DFT results

Crystal; Space group; System; Theory; Result
CH4CsN3; Pnma; Cs 3d core level, reference: caesium, in space group 229; DFT-r2SCAN; "binding energy below the valence band edge 724.28 eV; XPS chemical shift -2.32 eV; initial-state contribution to the core-level shift -3.62 eV; final-state contribution to the core-level shift 1.30 eV"
α-MoO3; Pnma; Mo 3d core level, reference: molybdenum, in space group 229; DFT-r2SCAN; "binding energy below the valence band edge 230.09 eV; XPS chemical shift 2.19 eV; initial-state contribution to the core-level shift 0.52 eV; final-state contribution to the core-level shift 1.67 eV"
ordered Mg0.25Zn0.75O; Pmn21; Mg 2p3/2 core level; DFT-HSE06; binding energy below the valence band edge 46.98 eV
ordered Hg0.75Cd0.25S; I-42m; Hg 4f7/2 core level; DFT-HSE06; binding energy below the valence band edge 97.90 eV
ordered Ga1.5Al0.5O3; R-3; Ga 2p3/2 core level; DFT-HSE06; binding energy below the valence band edge 1111.77 eV
Ca2V2O7; P-1; O 1s core level; DFT-HSE06; binding energy below the valence band edge 526.35 eV
Ba2BiCoO6; I4/mmm; Bi 4f7/2 core level; DFT-HSE06; binding energy below the valence band edge 155.18 eV
Zn2SnSiAs4; I-4; Zn 2p core level, reference: zinc, in space group 194; DFT-r2SCAN; "binding energy below the valence band edge 1021.42 eV; XPS chemical shift -0.38 eV; initial-state contribution to the core-level shift -1.00 eV; final-state contribution to the core-level shift 0.61 eV"
Pb2ZrTiO6; R3m; Zr 3d core level, reference: zirconium, in space group 194; DFT-r2SCAN; "binding energy below the valence band edge 179.47 eV; XPS chemical shift 0.67 eV; initial-state contribution to the core-level shift -1.26 eV; final-state contribution to the core-level shift 1.93 eV"
MgCd7Te8; F-43m; Cd 3d5/2 core level; DFT-HSE06; binding energy below the valence band edge 402.07 eV
BaSi4O9; P-6c2; O 1s core level, reference: IrO2, in space group 136; DFT-r2SCAN; "binding energy below the valence band edge 529.66 eV; XPS chemical shift -0.34 eV; initial-state contribution to the core-level shift -3.30 eV; final-state contribution to the core-level shift 2.96 eV"
TlCaCo2Cl8; P-1; Ca 2p3/2 core level; r2SCAN+U; binding energy below the valence band edge 346.89 eV
ordered W0.5Mo0.5S2; Amm2; Mo 3d core level, reference: molybdenum, in space group 229; DFT-r2SCAN; "binding energy below the valence band edge 228.69 eV; XPS chemical shift 0.79 eV; initial-state contribution to the core-level shift 0.49 eV; final-state contribution to the core-level shift 0.31 eV"
alpha-NbO2; I41/a; Nb 3d5/2 core level; DFT-HSE06; binding energy below the valence band edge 203.60 eV